a film of Ga2AsP(001) [zincblende (100)] on SrBi2Ta2O9(100) was studied in r2SCAN+rVV10 with HSE06 band edges, where its valence band step from the substrate to the film equals 2.32 eV and its conduction band step from the substrate to the film equals 0.349 eV.
Within r2SCAN+rVV10 with HSE06 band edges, a film of TiO2(112) (I4_1/amd) on Ca3Ti2O7(100), lattice match 2 is found to have a valence band step from the substrate to the film of 0.741 eV and a conduction band step from the substrate to the film of 0.301 eV.
Within r2SCAN+rVV10 with HSE06 band edges, Pna21 MgGeN2(010) on P3121 GeO2(10-10) is found to have a valence band step from the substrate to the film of 1.02 eV and a conduction band step from the substrate to the film of -0.25 eV.
Within r2SCAN+rVV10 with HSE06 band edges, Pnma Sr3GeO(010) on P4/mbm RbAlF4(001) is found to have a valence band step from the substrate to the film of 8.42 eV and a conduction band step from the substrate to the film of -0.584 eV.
a film of Y3TaO7(010) on HfO2(010) (Pbca) was studied in r2SCAN+rVV10 with HSE06 band edges, where its valence band step from the substrate to the film equals 2.03 eV and its conduction band step from the substrate to the film equals 1.09 eV.
Within r2SCAN+rVV10 with HSE06 band edges, a film of GdGaO3(001) on GeSe(001) (remark: 4f levels left out) is found to have a valence band step from the substrate to the film of -2.62 eV and a conduction band step from the substrate to the film of 1.87 eV.
P21/m ZrSe3(001) on I-42d ZnGeP2(110) was studied in r2SCAN+rVV10 with HSE06 band edges, where its valence band step from the substrate to the film equals -0.52 eV and its conduction band step from the substrate to the film equals -1.44 eV.
Within r2SCAN+rVV10 with HSE06 band edges, a film of cubic ZrO2(110) on TaON(100) is found to have a valence band step from the substrate to the film of -0.0676 eV and a conduction band step from the substrate to the film of 1.85 eV.
Within r2SCAN+rVV10 with HSE06 band edges, P212121 Ag2GeO3(010) on R-3c Al2O3(01-12) is found to have a valence band step from the substrate to the film of 1.66 eV and a conduction band step from the substrate to the film of -5.30 eV.
Within r2SCAN+rVV10 with HSE06 band edges, a film of ZnGeAs2(101) on CuInSe2(101), lattice match 2 (remark: this method missed its lab check) is found to have a valence band step from the substrate to the film of 0.50 eV and a conduction band step from the substrate to the film of 0.78 eV.
Within r2SCAN+rVV10 with HSE06 band edges, a film of AlGaAs2(100) [zincblende (110)] on CuInSe2(110) is found to have a valence band step from the substrate to the film of 0.0549 eV and a conduction band step from the substrate to the film of 1.06 eV.
R3m RbIO3(11-20) on P-3m1 CaMg2N2(0001) was studied in r2SCAN+rVV10 with HSE06 band edges, where its valence band step from the substrate to the film equals -2.70 eV and its conduction band step from the substrate to the film equals -2.42 eV.